formula; space group; theory; calculated band gap [eV]
FeHfCl6; C2/c; HSE; 3.60
ScNbC2; R-3m; GGA-PBEsol; 0.00
RbTl2TaBr8; P2/m; HSE; 1.71
Ta2CSeS; Cm; HSE06+D3(BJ); 0.00
C6H13Cl2NO5; P21; HSE; 6.20
AlBN2; Pc; HISS; 4.63
KSr(BH4)3; Pna21; HSE; 7.42
Cu2NiO2; C2/c; HSE; 1.91